Simulation summary

Q: What does DD-RSH-CAM give for H in an interstitial position in PrCsS2 [#166] (remark: 4f levels left out)?
A: The transition level (+/−) above Ev is 2.58 eV and the transition level (+/−) below Ec is 1.13 eV.

Task: estimate the r2SCAN result for a vacancy of Mo next to a vacancy of S in 2H-MoS2 [P63/mmc] (remark: v_Mo–v_S(-3) may not be converged).
Answer: triple acceptor level (2−/3−) above Ev 1.09 eV